Calculations on Fe2RhIr6 (P-1, triclinic) with r²SCAN yield a 45 component of the elastic stiffness tensor in Voigt notation of -3.2 GPa, a 46 component of the elastic stiffness tensor in Voigt notation of -7.6 GPa and a 56 component of the elastic stiffness tensor in Voigt notation of 1.3 GPa.

With r²SCAN, we obtain for Rh3PdGe4 (Pm) a 11 component of the elastic stiffness tensor in Voigt notation of 316 GPa, a 12 component of the elastic stiffness tensor in Voigt notation of 119 GPa, a 13 component of the elastic stiffness tensor in Voigt notation of 123 GPa, a 22 component of the elastic stiffness tensor in Voigt notation of 194 GPa, a 23 component of the elastic stiffness tensor in Voigt notation of 136 GPa and a 33 component of the elastic stiffness tensor in Voigt notation of 252 GPa.

With r2SCAN+U, we obtain for NaNiAsO4 (R-3) a 11 component of the elastic stiffness tensor in Voigt notation of 149 GPa, a 12 component of the elastic stiffness tensor in Voigt notation of 54.5 GPa, a 13 component of the elastic stiffness tensor in Voigt notation of 42.9 GPa, a 33 component of the elastic stiffness tensor in Voigt notation of 136 GPa, a 44 component of the elastic stiffness tensor in Voigt notation of 26.9 GPa and a 14 component of the elastic stiffness tensor in Voigt notation of 4.7 GPa.

With r²SCAN, we obtain for SrPd4Pt (Cmmm) a 44 component of the elastic stiffness tensor in Voigt notation of 63.7 GPa, a 55 component of the elastic stiffness tensor in Voigt notation of 52.1 GPa and a 66 component of the elastic stiffness tensor in Voigt notation of 52.8 GPa.